First-principles data

According to rigid-ion Morse (force field), CaZrGe2O7 (C2) has a unit-cell volume of 301.6 Å³, a number of formula units Z of 2 and a volume per atom of 13.71 Å³.
According to DFT (PBEsol), TiMoCo4 (Pmma) has a unit-cell volume of 139.9 Å³ and a number of atoms in the cell of 12.